Simulation summary

| formula | space group | method | coefficient of the T-linear term in the electronic heat capacity [mJ/(mol K²)] |
|---|---|---|---|
| Hf2MoSiC4 | P3m1 | PBEsol+DMFT | 5.240 |